Calculated properties

tetragonal Au1 Ga1 Te2 (I-42d) / DFT (PBEsol) / cell volume 472.1 Å³ / number of atoms in the cell 16
monoclinic Nb3 S2 Te4 (C2/m) / r²SCAN+rVV10 / unit cell volume 446.2 Å³ / number of atoms in the cell 18 / volume per atom 24.79 Å³
CuTl5Se8 (P-42m) / DFT-LDA / unit cell volume (Z = 1) 386.2 Å³
rhombohedral In1 Ir3 Pb1 S2 (R-3m) / DFT (PBE) / volume of the unit cell (hexagonal axes) 401.9 Å³ / number of atoms in the cell 21
half-Heusler LaPdBi / PBE0 / unit cell volume (12 atoms) 329.6 Å³
tetragonal As2 O8 Sc1 Y1 (I-4m2) / r2SCAN meta-GGA / cell volume (24 atoms) 296.2 Å³
tetragonal Au1 Mg1 (P4/nmm) / MACE-MPA-0 (machine-learned potential) / unit cell volume 76.11 Å³ / number of atoms in the cell 4
trigonal Bi2 Cd1 (P-3m1) / r2SCAN meta-GGA / unit cell volume (3 atoms) 94.11 Å³ / volume per atom 31.37 Å³